Calculated properties

[r2SCAN meta-GGA] VNiRuIr [Pmmm]: Ir 5d orbital occupancy per atom = 7.9, centre of gravity of the occupied Ir 5d states with respect to the Fermi energy = -3.82 eV
[r2SCAN meta-GGA] KBiTiO4 [P2_1/c]: Ti 3d orbital occupancy per atom = 2.0, Ti 3d-band center vs. VBM (occupied states) = -3.00 eV, O 2p orbital occupancy per atom = 5.0, O 2p-band center vs. VBM (occupied states) = -2.29 eV
[r2SCAN meta-GGA] K2UHfN4 [P2/m]: K 3p orbital occupancy per atom = 6.0, K 3p-band center vs. VBM (occupied states) = -14.19 eV, U 6d orbital occupancy per atom = 2.0, U 6d-band center vs. VBM (occupied states) = -3.11 eV, U 5f orbital occupancy per atom = 2.6, U 5f-band center vs. VBM (occupied states) = -1.63 eV
[r2SCAN meta-GGA] Y2MnAgC [P4/mmm]: Y 4d orbital occupancy per atom = 2.1, centre of gravity of the occupied Y 4d states with respect to the Fermi energy = -2.14 eV, Mn 3d orbital occupancy per atom = 5.5, centre of gravity of the occupied Mn 3d states with respect to the Fermi energy = -2.84 eV, Ag 4d orbital occupancy per atom = 9.7, centre of gravity of the occupied Ag 4d states with respect to the Fermi energy = -5.05 eV
[r2SCAN meta-GGA] ScCrIr2Sb2 [Pmn21]: Sb 5s orbital occupancy per atom = 1.6, centre of gravity of the occupied Sb 5s states with respect to the Fermi energy = -10.11 eV, Sb 5p orbital occupancy per atom = 3.5, centre of gravity of the occupied Sb 5p states with respect to the Fermi energy = -3.79 eV
[r2SCAN meta-GGA] Mg6RhAg3 [P2_1/m]: Rh 4d orbital occupancy per atom = 9.0, centre of gravity of the occupied Rh 4d states with respect to the Fermi energy = -2.01 eV, Ag 4d orbital occupancy per atom = 9.9, centre of gravity of the occupied Ag 4d states with respect to the Fermi energy = -5.38 eV
[r2SCAN+U] CeBiO2Cl2 [P4mm]: Bi 6p orbital occupancy per atom = 1.3, Bi 6p-band center vs. VBM (occupied states) = -5.27 eV, O 2p orbital occupancy per atom = 4.9, O 2p-band center vs. VBM (occupied states) = -4.08 eV, Cl 3p orbital occupancy per atom = 5.5, Cl 3p-band center vs. VBM (occupied states) = -3.91 eV
[r2SCAN+U+rVV10] NaCa2MnCl8 [P2/m]: Mn 3d orbital occupancy per atom = 5.0, Mn 3d-band center vs. VBM (occupied states) = -3.51 eV, Cl 3p orbital occupancy per atom = 5.7, Cl 3p-band center vs. VBM (occupied states) = -1.40 eV
[r2SCAN meta-GGA] Zr(AsO4)F [C2/m]: O 2p orbital occupancy per atom = 4.9, O 2p-band center vs. VBM (occupied states) = -2.17 eV, F 2p orbital occupancy per atom = 5.6, F 2p-band center vs. VBM (occupied states) = -2.81 eV
[r2SCAN meta-GGA] K2TiO2Se [C2/c]: Se 4p orbital occupancy per atom = 5.1, Se 4p-band center vs. VBM (occupied states) = -0.93 eV
[r2SCAN meta-GGA] La3RuIn [P2_1/m]: La 5d orbital occupancy per atom = 2.1, centre of gravity of the occupied La 5d states with respect to the Fermi energy = -1.70 eV, La 4f orbital occupancy per atom = 0.2, centre of gravity of the occupied La 4f states with respect to the Fermi energy = -1.65 eV, Ru 4d orbital occupancy per atom = 7.3, centre of gravity of the occupied Ru 4d states with respect to the Fermi energy = -2.33 eV
[r2SCAN meta-GGA] Cs3NdCr3O12 [C2/c]: Cs 5p orbital occupancy per atom = 5.9, Cs 5p-band center vs. VBM (occupied states) = -5.87 eV, Nd 5d orbital occupancy per atom = 1.1, Nd 5d-band center vs. VBM (occupied states) = -2.77 eV, Cr 3d orbital occupancy per atom = 3.9, Cr 3d-band center vs. VBM (occupied states) = -3.46 eV
[r2SCAN meta-GGA] BiMgO(AsO4) [P-1]: Bi 6s orbital occupancy per atom = 1.7, Bi 6s-band center vs. VBM (occupied states) = -7.90 eV, Bi 6p orbital occupancy per atom = 1.4, Bi 6p-band center vs. VBM (occupied states) = -3.27 eV, As 4s orbital occupancy per atom = 0.5, As 4s-band center vs. VBM (occupied states) = -8.40 eV
[r2SCAN meta-GGA] Ti2FePt [P4/mmm]: Ti 3d orbital occupancy per atom = 2.9, centre of gravity of the occupied Ti 3d states with respect to the Fermi energy = -2.31 eV, Fe 3d orbital occupancy per atom = 6.8, centre of gravity of the occupied Fe 3d states with respect to the Fermi energy = -2.22 eV, Pt 5d orbital occupancy per atom = 8.9, centre of gravity of the occupied Pt 5d states with respect to the Fermi energy = -4.29 eV
[r2SCAN meta-GGA] MgPd3 [I4/mmm]: Pd 4d orbital occupancy per atom = 9.5, centre of gravity of the occupied Pd 4d states with respect to the Fermi energy = -2.54 eV
[r2SCAN+rVV10] Sr2YAlTe5 [Cmc2_1]: Y 4d orbital occupancy per atom = 1.8, Al 3p orbital occupancy per atom = 1.9, Te 5s orbital occupancy per atom = 1.8, Te 5s-band center vs. VBM (occupied states) = -10.39 eV, Te 5p orbital occupancy per atom = 4.9, Te 5p-band center vs. VBM (occupied states) = -1.87 eV
[r2SCAN meta-GGA] Zr3NbC4 [Cmmm]: Zr 4d orbital occupancy per atom = 2.8, Nb 4d orbital occupancy per atom = 3.8, C 2p orbital occupancy per atom = 3.3, centre of gravity of the occupied C 2p states with respect to the Fermi energy = -3.31 eV
[r2SCAN meta-GGA] Cs3RhH6 [Fm-3m]: Cs 5p orbital occupancy per atom = 6.0, Cs 5p-band center vs. VBM (occupied states) = -8.37 eV, Rh 4d orbital occupancy per atom = 8.3, Rh 4d-band center vs. VBM (occupied states) = -0.85 eV, H 1s orbital occupancy per atom = 1.3, H 1s-band center vs. VBM (occupied states) = -1.86 eV
[r2SCAN+rVV10] Cs2MgHg2Te4 [C2/m]: Te 5p orbital occupancy per atom = 5.1, Te 5p-band center vs. VBM (occupied states) = -1.79 eV
[r2SCAN+rVV10] K3Sc3ZrTe8 [R-3m]: K 3p orbital occupancy per atom = 6.0, K 3p-band center vs. VBM (occupied states) = -14.37 eV, Sc 3d orbital occupancy per atom = 1.7, Zr 4d orbital occupancy per atom = 2.7, Te 5s orbital occupancy per atom = 1.8, Te 5s-band center vs. VBM (occupied states) = -10.70 eV
[r2SCAN meta-GGA] BaPd [P6_3/mmc]: Ba 5p orbital occupancy per atom = 6.0, centre of gravity of the occupied Ba 5p states with respect to the Fermi energy = -14.08 eV, Pd 4d orbital occupancy per atom = 9.6, centre of gravity of the occupied Pd 4d states with respect to the Fermi energy = -2.76 eV
[r2SCAN meta-GGA] Mg2Ag8Al [Immm]: Ag 4d orbital occupancy per atom = 9.9, centre of gravity of the occupied Ag 4d states with respect to the Fermi energy = -5.15 eV, Al 3p orbital occupancy per atom = 2.9, centre of gravity of the occupied Al 3p states with respect to the Fermi energy = -3.13 eV
[r2SCAN meta-GGA] NH4NaLi2(SO4)2 [C2]: N 2p orbital occupancy per atom = 4.2, N 2p-band center vs. VBM (occupied states) = -7.14 eV, H 1s orbital occupancy per atom = 0.5, H 1s-band center vs. VBM (occupied states) = -7.28 eV, S 3p orbital occupancy per atom = 1.2, S 3p-band center vs. VBM (occupied states) = -5.95 eV
[r2SCAN+rVV10] SrLaAgTe3 [C2/m]: Ag 4d orbital occupancy per atom = 9.9, Ag 4d-band center vs. VBM (occupied states) = -3.82 eV, La 5d orbital occupancy per atom = 1.9, La 4f orbital occupancy per atom = 0.2, La 4f-band center vs. VBM (occupied states) = -1.30 eV, Te 5s orbital occupancy per atom = 1.8